Computed values

GaSb/In0.5625Ga0.4375As0.5625Sb0.4375 on a (110) GaSb substrate / HSE06+SOC / conduction band offset of In0.5625Ga0.4375As0.5625Sb0.4375 with respect to GaSb -0.632 eV / valence band offset of GaSb with respect to In0.5625Ga0.4375As0.5625Sb0.4375 0.262 eV / calculated band gap E_g of GaSb 0.593 eV / calculated band gap E_g of In0.5625Ga0.4375As0.5625Sb0.4375 0.223 eV
BiO(NO3) (bismuthyl nitrate) (Pcca) / HSE06 / calculated electronic band gap 4.09 eV
MoCr7 (I4/mmm), (001)-plane biaxial strain: -1% / MACE-MPA-0 (machine-learned potential) / minimum optical phonon frequency ω_min at the Γ point (imaginary modes negative) 158.9 cm-1
Ca3ZnAl3Cd2 (P-62m) / optB88-vdW (remark: doubtful: it includes the strain energy of another functional's geometry) / formation energy from the elements -0.34 eV/atom
ML WSSe (Se side down) on a TaN (100) electrode / r2SCAN+rVV10 / interlayer distance 2.855 Å / work function Φ of the contact 3.107 eV / E_vac(with sheet) − E_vac(without sheet) 1.338 eV
Ba3Ca2As4 (C2/m) / r2SCAN+rVV10 / average Bader charge of Ba 1.31 e / average Bader charge of Ca 1.35 e / average Bader charge of As -1.66 e
YHfP2 (R-3m) / r2SCAN / optical dielectric constant (real part, 633 nm) 4.9 / imaginary part of the dielectric function at 633 nm 6.5
B2 IrAl (Pm-3m), +2.25% biaxial strain in the (110) plane / HSE06 / minimum optical phonon frequency ω_min at the Γ point (imaginary modes negative) 241.1 cm-1